Simulation summary

BiCu₆SbSe₈ (#38), +2.4% (001) biaxial strain / PBEsol+DMFT (remark: doubtful: differences from other cells or methods may come from unequal k-meshes, smearings or other settings) / Sommerfeld parameter γ: 23.78 mJ/(mol K²)
BaCu₃O₄ (#65), ε_[100] = -2.25%, uniaxial / PBEsol+DMFT / Sommerfeld parameter γ: 22.152 mJ/(mol K²)